Computed values

At the DFT-HSE06 level, the V_P defect in ordered Ga0.75Al0.25P (I-42m) (remark: further charges may be stable) shows a (3+/1+) CTL above the VBM of 0.23 eV, a (3+/1+) CTL below the CBM of 2.06 eV, a (1+/1-) CTL above the VBM of 1.35 eV, a (1+/1-) CTL below the CBM of 0.94 eV, a (1-/3-) CTL above the VBM of 2.28 eV and a (1-/3-) CTL below the CBM of 0.01 eV.
At the DFT-HSE06 level, the Se_As–Se_As pair in GaAs (gallium(III) arsenide) (remark: the host may rearrange around Se_As–Se_As(0); at or just beyond a band edge in HSE06) shows a (2+/0) CTL above the VBM of 1.35 eV and a (2+/0) CTL below the CBM of 0.00 eV.
At the DD-RSH-CAM level, the N_O defect in laurionite-type barium hydroxide iodide shows an acceptor ionization energy (0/1-) of 3.89 eV and a (0/1-) CTL below the CBM of 2.72 eV.
According to DD-RSH-CAM, the N_Te defect in CdZn4Te4Se (Imm2) (crystallographic site 4d, (x, y, z) = (0, 0.3, 0.28)) has an acceptor ionization energy (0/1-) of 0.04 eV and a (0/1-) CTL below the CBM of 2.44 eV.
According to DFT-HSE06, Ga on Ti's site in amorphous SrTiO3 (mean over sites) (remark: this method failed its lab check; a learned potential made the glass) has an acceptor ionization energy (0/1-) of 1.20 eV and a (0/1-) CTL below the CBM of 3.61 eV.
According to r²SCAN with HSE06 band edges, the F_O defect in BaTa2O6 (barium metatantalate) (P-31m) has a (1+/0) CTL above the VBM of 4.71 eV, a donor ionization energy (1+/0) of 1.22 eV, an acceptor ionization energy (0/1-) of 4.76 eV and a (0/1-) CTL below the CBM of 1.18 eV.
According to DFT-HSE06, the Mo_Si defect in hafnon (hafnium orthosilicate) has a (1-/3-) CTL above the VBM of 6.52 eV, a (1-/3-) CTL below the CBM of 0.71 eV, a (3-/4-) CTL above the VBM of 6.71 eV and a (3-/4-) CTL below the CBM of 0.52 eV.
According to r²SCAN with HSE06 band edges, the Nb_W defect in Rb2WO4 (rubidium tungstate) (C2/m) (remark: further charges may be stable) has an acceptor ionization energy (0/1-) of 2.56 eV and a (0/1-) CTL below the CBM of 3.61 eV.
At the DFT-HSE06 level, the N_Te defect in AgGaTeSe (Cc) shows an acceptor ionization energy (0/1-) of 0.03 eV and a (0/1-) CTL below the CBM of 1.26 eV.
According to r²SCAN+rVV10 with HSE06 band edges, the H_i defect in Bi2OS2 (P4/nmm) has a (1+/0) CTL above the VBM of 1.28 eV and a donor ionization energy (1+/0) of 0.00 eV.
According to r²SCAN with HSE06 band edges, the H_i defect in delafossite copper gallium oxide has an acceptor ionization energy (0/1-) of 2.33 eV and a (0/1-) CTL below the CBM of 0.12 eV.
According to DFT-r2SCAN, electrons trapped by the film itself in melt-quenched amorphous Al0.2857Mg0.1429O0.5714 (site-averaged) (remark: the same calculation in HSE06 failed its lab check; a learned potential made the glass) has an acceptor ionization energy (0/1-) of 4.52 eV, a (1-/2-) CTL above the VBM of 4.28 eV and a (0/2-) CTL above the VBM of 4.40 eV.
At the r²SCAN with HSE06 band edges level, O vacancy in Ba3MgNb2O9 (P-3m1) (site 6i at 0.17 0.83 0.67) (remark: further charges may be stable) shows a (2+/1+) CTL above the VBM of 3.51 eV.
According to DFT-HSE06, the V_Tm defect in TmOI (thulium oxyiodide) (P4/nmm) (remark: 4f levels left out) has a (2-/3-) CTL above the VBM of 0.80 eV and a (2-/3-) CTL below the CBM of 3.48 eV.
According to DFT-HSE06, the V_O–Zr_Y pair in cubic yttria (Ia-3) has a (3+/2+) CTL above the VBM of 2.87 eV, a (3+/2+) CTL below the CBM of 2.79 eV, a (2+/1+) CTL above the VBM of 3.75 eV, a (2+/1+) CTL below the CBM of 1.91 eV, a (1+/0) CTL above the VBM of 4.95 eV and a donor ionization energy (1+/0) of 0.71 eV.
At the DD-RSH-CAM level, the Ag_Mo defect in molybdenite (molybdenum disulphide) (P6_3/mmc) shows an acceptor ionization energy (0/1-) of 0.59 eV, a (0/1-) CTL below the CBM of 0.88 eV, a (1-/2-) CTL above the VBM of 1.17 eV and a (1-/2-) CTL below the CBM of 0.30 eV.
According to DFT-HSE06, the Si_i defect in TiSiO4 (titanium orthosilicate) (F-43m) (remark: further charges may be stable) has a (2+/1+) CTL above the VBM of 2.13 eV, a (2+/1+) CTL below the CBM of 3.73 eV, a (1+/0) CTL above the VBM of 4.73 eV and a donor ionization energy (1+/0) of 1.13 eV.
At the DD-RSH-CAM level, the Ge_i defect in Bi2GeO5 (Cmc2_1) (remark: further charges may be stable) shows a (4+/3+) CTL above the VBM of 2.97 eV, a (4+/3+) CTL below the CBM of 1.92 eV, a (3+/0) CTL above the VBM of 3.46 eV and a (3+/0) CTL below the CBM of 1.43 eV.
According to DFT-r2SCAN, the H_i defect in 3C-silicon carbide (F-43m) has a (1+/1-) CTL above the VBM of 1.29 eV.
According to DD-RSH-CAM, the Al_Sn defect in ZnSnF6 (zinc hexafluorostannate) (R-3) (remark: further charges may be stable) has an acceptor ionization energy (0/1-) of 4.21 eV and a (0/1-) CTL below the CBM of 6.54 eV.
According to r²SCAN with HSE06 band edges, the Cl_Se defect in OsSbSe (P2_1/c) has a (1+/0) CTL above the VBM of 1.05 eV, a donor ionization energy (1+/0) of 0.74 eV, an acceptor ionization energy (0/1-) of 1.23 eV and a (0/1-) CTL below the CBM of 0.56 eV.
According to r²SCAN with HSE06 band edges, the Ge_P defect in BaPt2P3 (barium platinum phosphide) (P2_1/c) (4e (0.28, 0.62, 0.58)) (remark: further charges may be stable) has a (1+/1-) CTL above the VBM of 0.30 eV and a (1+/1-) CTL below the CBM of 0.17 eV.
According to DFT-HSE06, the Li_Si defect in LiSi2N3 (Cmc2_1) has a (2-/3-) CTL above the VBM of 2.93 eV and a (2-/3-) CTL below the CBM of 3.57 eV.
At the r²SCAN with HSE06 band edges level, the Mg_Ga defect in ZnGa2GeN4 (I-42m) (remark: further charges may be stable) shows an acceptor ionization energy (0/1-) of 0.35 eV and a (0/1-) CTL below the CBM of 2.64 eV.